Q: What does DFT-r2SCAN give for zinc monosulfide (space group P3m1)?
A: The elastic constant (C11) is 130 GPa, the elastic constant (C12) is 59.4 GPa, the elastic constant (C13) is 45.1 GPa, the elastic constant (C33) is 147 GPa, the elastic constant (C44) is 30.6 GPa and the elastic constant (C14) is 3.9 GPa.

Q: What does r2SCAN+rVV10 give for AgAsSe₃ (space group P2₁/c)?
A: The volume is 26.4 Å³/atom.